Calculated properties

formula  symmetry  system  method  remark  result
Ta$_4$NbCN$_4$  #156  Mo replacing Nb, 1-in-4 replacement  r²SCAN  -  substitution energy 0.42 eV
AgAuIn$_2$  #123  under 10 GPa pressure  r2SCAN+SOC  -  average DOS within approximately ±0.2 eV of the Fermi level 0.261 states/eV per atom
AgIn$_5$Se$_4$S$_4$  #111  temp. 600 K  r2SCAN+rVV10  -  lattice thermal conductivity κ$_L$ in the a direction 1.0 W m-1 K-1; phonon thermal conductivity along b 1.0 W m-1 K-1; lattice thermal conductivity along [001] 0.46 W m-1 K-1
CsBr$_2$  #139  (110) surface plane, 10.3 Å thick  GGA-PBEsol  -  surface energy γ 0.08 J m-2
LiAgNiF$_4$  #74  -  r2SCAN+U  -  spacing between the uppermost valence band and the next one of like spin 0.00 eV
Sn$_6$SbTe$_3$S$_2$  #12  -  r2SCAN+rVV10  -  ρλ along the worst axis 32.4 ×10⁻¹⁶ Ω m²
Ti3SiC2  P63/mmc  dilute Al solute  r²SCAN  it replaces Si; with a chemical potential of -0.65 eV for the replaced atom  solution energy E$_{sol}$ (elemental solute reference) -0.44 eV
Ta4Rh5Ir4  I4/m  -  r²SCAN  -  Ta 5d PDOS at E$_F$ (states/eV/Ta atom) 0.44; Rh 4d PDOS at E$_F$ (states/eV/Rh atom) 0.58; Ir 5d PDOS at E$_F$ (states/eV/Ir atom) 0.71